According to r2SCAN+rVV10 with HSE06 band edges, indium on the aluminum site in InAlTe3 [Cc] (growth conditions giving the lowest defect formation energy) has a formation energy with the Fermi level at midgap of 0.04 eV.

According to r2SCAN+rVV10 with HSE06 band edges, I on Te's site in KLaTe2 [R-3m] (in the growth that favours it most) has a formation energy with the Fermi level at midgap of -0.18 eV.

At the r2SCAN with HSE06 band edges level, a fluorine dopant on an oxygen site in La2(SeO3)3 [Pnma] (4c site (0.16, 0.25, 0.07), most favorable growth conditions for this defect) shows a formation energy with the Fermi level at midgap of 1.09 eV.

According to r2SCAN with HSE06 band edges, lutetium on the rubidium site in RbLuO2 [R-3m] (growth conditions giving the lowest defect formation energy) has a formation energy with the Fermi level at midgap of 1.66 eV.

According to r2SCAN+rVV10 with HSE06 band edges, Ge vacancy in Ge4TeSe3 [R3m] (site 9b at 0.16 0.84 0.33, in the growth that favours it most) (remark: Its formation energy is below zero at every Fermi level, so either the crystal takes up this defect in bulk, or a competing phase that would limit it isn't listed) has a formation energy with the Fermi level at midgap of -0.53 eV.

According to r2SCAN with HSE06 band edges, a tin dopant on an indium site in ordered In0.25Al0.75N [Cm] (equilibrated with the crystal's decomposition phases) (remark: further charges may be stable) has a formation energy with the Fermi level at midgap of -0.12 eV.

According to r2SCAN+rVV10 with HSE06 band edges, the mercury self-interstitial in Hg2ZnTe3 [Cc] (growth conditions giving the lowest defect formation energy) (remark: further charges may be stable) has a formation energy with the Fermi level at midgap of 1.25 eV.

According to r2SCAN+rVV10 with HSE06 band edges, a missing sulfur atom in RbDyS2 [R-3m] (growth conditions giving the lowest defect formation energy) (remark: further charges may be stable) has a formation energy with the Fermi level at midgap of -0.06 eV.

According to r2SCAN with HSE06 band edges, a missing magnesium atom in MgGe2O5 [P-1] (growth conditions giving the lowest defect formation energy) has a formation energy with the Fermi level at midgap of 2.73 eV.

According to r2SCAN+rVV10 with HSE06 band edges, a missing sulfur atom in Sb2Te2S [R-3m] (growth conditions giving the lowest defect formation energy) has a formation energy with the Fermi level at midgap of 0.92 eV.

According to r2SCAN with HSE06 band edges, a lanthanum dopant on a strontium site in δ-SrSiO3 (Wyckoff 2i, x = 0.24, y = 0.25, z = 1.0, growth conditions giving the defect its lowest formation energy) (remark: further charges may be stable) has a formation energy with the Fermi level at midgap of -1.02 eV.

According to r2SCAN with HSE06 band edges, scandium on the calcium site in CaSc2TiO6 [R3] (growth conditions giving the lowest defect formation energy) (remark: further charges may be stable; Its formation energy is below zero at every Fermi level, so either the crystal takes up this defect in bulk, or a competing phase that would limit it isn't listed) has a formation energy with the Fermi level at midgap of -1.65 eV.

At the r2SCAN with HSE06 band edges level, a missing zinc atom in BeZnSi2As4 [I-4] (growth conditions giving the lowest defect formation energy) (remark: further charges may be stable) shows a formation energy with the Fermi level at midgap of 1.36 eV.

At the r2SCAN with HSE06 band edges level, N on Sn's site in antifluorite Mg2Sn [Fm-3m] (in the growth that favours it most) shows a formation energy with the Fermi level at midgap of 2.87 eV.

According to r2SCAN with HSE06 band edges, a praseodymium dopant on a potassium site in KSnO(PO4) [Pna21] (Wyckoff position 4a at (0.13, 0.78, 0.26), chemical potentials most favourable to the defect) (remark: further charges may be stable) has a formation energy with the Fermi level at midgap of 1.01 eV.

According to r2SCAN+rVV10 with HSE06 band edges, an iodine dopant on a selenium site in Ga7Se10 [R32] (9d (0.59, 0, 0), at the defect's most favourable chemical potentials) (remark: further charges may be stable) has a formation energy with the Fermi level at midgap of 1.08 eV.

At the r2SCAN+rVV10 with HSE06 band edges level, a carbon dopant on an arsenic site in Sr3Al2As4 [C2/c] (Wyckoff site 8f, x = 0.16, y = 0.08, z = 0.57, optimal growth conditions for forming this defect) (remark: further charges may be stable) shows a formation energy with the Fermi level at midgap of 1.84 eV.

At the r2SCAN with HSE06 band edges level, an oxygen dopant on an arsenic site in Ti2Ru3As2 [R3m] (Wyckoff position 3a at (0, 0, 0.25), chemical potentials most favourable to the defect) (remark: further charges may be stable) shows a formation energy with the Fermi level at midgap of 3.79 eV.

At the r2SCAN+rVV10 with HSE06 band edges level, Nd on Sr's site in SrIn2Se4 [Fddd] (site 8a at 0.12 0.12 0.12, in the growth that favours it most) (remark: further charges may be stable) shows a formation energy with the Fermi level at midgap of 0.04 eV.

According to r2SCAN with HSE06 band edges, a cobalt dopant on a gallium site in GaVO4 [C2/m] (growth conditions giving the lowest defect formation energy) (remark: further charges may be stable) has a formation energy with the Fermi level at midgap of 0.29 eV.

At the r2SCAN with HSE06 band edges level, a nitrogen dopant on an oxygen site in BaSb2O6 [P-31m] (growth conditions giving the lowest defect formation energy) shows a formation energy with the Fermi level at midgap of 3.40 eV.

According to r2SCAN+rVV10 with HSE06 band edges, V on Sc's site in ScInS3 [Cmc21] (in the growth that favours it most) has a formation energy with the Fermi level at midgap of 0.45 eV.

At the r2SCAN with HSE06 band edges level, I on Te's site in arsenopyrite-type RuSbTe [P21/c] (in the growth that favours it most) shows a formation energy with the Fermi level at midgap of 1.50 eV.

According to r2SCAN+rVV10 with HSE06 band edges, a fluorine dopant on a sulfur site in Ba2P2S6 [P21/c] (4e site at (0.14, 0.21, 0.96), most favorable growth conditions for the defect) (remark: further charges may be stable) has a formation energy with the Fermi level at midgap of 1.44 eV.

At the r2SCAN with HSE06 band edges level, a nickel dopant on a rhodium site in HgRh2Se4 [Fd-3m] (growth conditions giving the lowest defect formation energy) shows a formation energy with the Fermi level at midgap of 0.40 eV.

According to r2SCAN with HSE06 band edges, an interstitial hydrogen atom in La4Si2O7S3 [I41/amd] (growth conditions giving the lowest defect formation energy) has a formation energy with the Fermi level at midgap of 1.10 eV.

According to r2SCAN with HSE06 band edges, a phosphorus dopant on a silicon site in Ca4SiN4 [P21/c] (growth conditions giving the lowest defect formation energy) has a formation energy with the Fermi level at midgap of -0.70 eV.

According to r2SCAN+rVV10 with HSE06 band edges, a phosphorus dopant on a selenium site in Sr2Si2Se5 [P21/c] (4e site at (0.09, 0.08, 0.94), most favorable growth conditions for the defect) has a formation energy with the Fermi level at midgap of 0.53 eV.

At the r2SCAN with HSE06 band edges level, a tellurium dopant on an antimony site in half-Heusler VRuSb [F-43m] (growth conditions giving the lowest defect formation energy) shows a formation energy with the Fermi level at midgap of 0.59 eV.

According to r2SCAN with HSE06 band edges, interstitial O in perovskite YGaO3 [Pnma] (in the growth that favours it most) has a formation energy with the Fermi level at midgap of 3.56 eV.

According to r2SCAN+rVV10 with HSE06 band edges, an interstitial hydrogen atom in Hg2P2Se6 [C2/c] (growth conditions giving the lowest defect formation energy) has a formation energy with the Fermi level at midgap of 1.16 eV.

At the r2SCAN with HSE06 band edges level, a chlorine dopant on an oxygen site in NaPrO2 [I41/amd] (growth conditions giving the lowest defect formation energy) (remark: further charges may be stable) shows a formation energy with the Fermi level at midgap of 0.94 eV.